First-principles data

We ran r2SCAN on hexagonal TiB2 and found that its minimum directional plasma frequency is 3.59 eV, its ωp (maximum over directions) is 3.74 eV, its root mean square Fermi velocity is 5.78 10⁵ m/s, its resistivity × mean free path (ρλ) is 23.0 10⁻¹⁶ Ω m², its product of bulk resistivity and mean free path along the most favourable axis is 21.6 10⁻¹⁶ Ω m² and its ρλ along the worst axis is 26.2 10⁻¹⁶ Ω m².